| Crystal | Symmetry | Case | Method | Result | experiment |
|---|---|---|---|---|---|
| orthorhombic ZnGeN2 | Pna2_1, no. 33 | - | r2SCAN | calculated Kane parameter E_p for the transition across the lowest direct bandgap 3.13 eV | - |
| Zr2Rh | I4/mcm, no. 140 | - | PBE | calculated bandgap energy 0.0 eV | band gap 0 eV (a metal, no gap) |
| GeSb2S4 | - | 2D sheet, bilayer, one layer rotated by 180°, S directly above Ge | rev-vdW-DF2 | N(E) within ~0.2 eV of E_F 0.127 states/eV per atom; interlayer binding energy of the bilayer 0.318 J/m2 | - |
| K6Mn2Mo5O20 | P1, no. 1 | - | r2SCAN+U | volume per atom 18 Å³/atom | - |
| ordered W0.5Mo0.5Si2 | Cccm, no. 66 | - | r2SCAN | ΔH_f -0.4 eV per atom | - |
| Na2Ir(OH)6 | P-1 | - | r2SCAN+rVV10 | ρ 4.37 g/cc; E_compound − E_competing phases 11 meV/atom; E_coh per atom 3.96 eV per atom | - |
| V2MoO6 | P21/c | - | r2SCAN+U | ρ 5.20 g/cc; E_compound − E_competing phases 0 meV/atom | - |
| LiPt | P-6m2 | - | r2SCAN | phonon contribution to the resistivity at T = 300 K along the best-conducting axis 3.25 uOhm cm; resistivity anisotropy ρ_max/ρ_min 3.60; r2SCAN electron-phonon resistivity at 77 K in the Ziman approximation 0.72 uOhm cm; r2SCAN phonon-limited TCR at 300 K 0.36 % per K; Drude momentum relaxation time at T = 300 K calculated with r²SCAN 23.0 fs; Drude plasma frequency calculated with r2SCAN 7.05 eV | - |
| K2NiF4 | I4/mmm | - | r2SCAN+rVV10 | largest site-resolved magnetic moment 1.68 Bohr magnetons; magnetization 0.00 T; energy change from FM to the most stable non-FM ordering -83 meV per magnetic atom | ordered moment 2 μB (K2NiF4 type, for Ni) |
| Na2ZnSnSe4 | C2 | - | HSE06 | calculated bandgap energy 2.2 eV | - |
| MgMn6Sn4As2 | P6/mmm, no. 191 | - | r2SCAN | net spin moment 0.0 μB per atom | - |
| BaZn2Ge2 | I4/mmm, no. 139 | - | r2SCAN | calculated bandgap energy 0.0 eV | - |